DFT results

Within DFT (LDA), V2NiIn5 (space group P4/mbm) is found to have a shear modulus G of 61 GPa and an E of 154 GPa.
Mn2Pd4Pt3 (space group C2/m) was studied in DFT-r2SCAN, where its K_0 equals 188 GPa.
Within r2SCAN+rVV10, AgAlGeTe4 (space group I-4) is found to have a mean net atomic charge of Ag from Bader analysis of 0.12 e, a mean net atomic charge of Al from Bader analysis of 1.95 e, a mean net atomic charge of Ge from Bader analysis of 0.43 e and a mean net atomic charge of Te from Bader analysis of -0.63 e.
Within DFT-HSE06, ordered ZnS0.75Se0.25 (space group Amm2) is found to have an average volume per atom of 20.7 Å³ per atom.
Ge(W) in 2H-WSe2 (1 in 18) was studied in PET-OMat-S+D3(BJ) (machine-learned potential), where its ΔE_sub equals 3.43 eV.
Within r2SCAN+rVV10, C11H12O2 (space group P-1) is found to have an electron density-of-states effective mass of 6.9 m₀, a 300 K effective density of conduction-band states N_C of 4.5e+20 cm⁻³, an energy separation between the two lowest conduction bands of 0.16 eV, a valence-band hole effective mass of 3.9 m₀, an effective hole mass for density of states calculations of 5.2 m₀ and an effective valence band density of states (300 K) of 3e+20 cm⁻³.
Within r2SCAN+rVV10 with HSE06 band edges, the monoclinic Cu2SiSe3 (010)/tetragonal CdZnTe2 (100) [zincblende (110)] interface is found to have a VBO (Cu2SiSe3 relative to CdZnTe2) of 0.331 eV and a CBO (Cu2SiSe3 relative to CdZnTe2) of 0.215 eV.
Within ensemble Monte Carlo (on r2SCAN's valleys corrected by HSE06), ZnSnAsP (space group I212121) is found to have a drop in electron drift velocity from its peak to its value at twice the peak field of 30 %, an electron peak velocity v_peak of 2.05 10⁷ cm/s, a field required for 90% of maximum electron velocity of 3.4 kV/cm, a longitudinal electron mobility (∥ E, Monte Carlo) of 7900 cm²/Vs, a threshold field E_th for peak electron velocity of 4.9 kV/cm and an ensemble-averaged electron energy at a field strength of 100 kV/cm of 0.592 eV.
Within r2SCAN+rVV10, olivine-type Mg2SnSe4 is found to have an enthalpy of formation of -1.02 eV/atom.
W2Mn21C6 (space group Fm-3m) was studied in DFT-r2SCAN, where its ω_p equals 1.12 eV, its Fermi velocity v_F (rms) equals 1.16 ×10⁵ m/s, its product of resistivity and mean free path equals 50.1 ×10⁻¹⁶ Ω m² and its current spin polarisation P equals 53 %.
Within r2SCAN+rVV10, HgUBr3 (space group R-3) is found to have an average volume per atom of 36.5 Å³ per atom.
Be deposited on Ga2AsSb (110) was studied in r2SCAN with HSE06 band edges (remark: this method failed a lab check: a barrier's change between two contacts on one III–V crystal; this method failed a lab check: a barrier's change between two nitrides or other such compounds on Si or Ge), where its Schottky barrier to the conduction band equals -0.215 eV and its Schottky barrier to the valence band equals 0.626 eV.
Rb2AgF3 (space group Immm) was studied in DFT-PBEsol, where its conduction-band effective mass equals 0.53 m₀.
Ta4MnPt5 (space group P4/mmm) was studied in DFT-r2SCAN, where its shortest Mn–Pt distance equals 2.75 Å, its Pt–Pt nearest-neighbor distance equals 2.81 Å and its Ta–Ta nearest-neighbor distance equals 2.81 Å.
O vacancy in PbZrO3 (space group Pbam) (site 4e at 0 0 0.3) was studied in DFT-HSE06 (remark: further charges may be stable), where its (2+/0) level relative to the valence band maximum equals 2.84 eV, its (2+/0) level's depth below the conduction band minimum equals 1.05 eV, its (0/2−) level relative to the valence band maximum equals 3.59 eV and its (0/2−) level's depth below the conduction band minimum equals 0.29 eV.
Within r2SCAN with HSE06 band edges, interstitial H in hexagonal BaAl2O4 (space group P63) (in the growth that favours it most) is found to have a formation energy (charge +1, Fermi level at VBM) of -1.77 eV, a formation energy (charge 0, Fermi level at VBM) of 2.88 eV and a formation energy (charge -1, Fermi level at VBM) of 5.69 eV.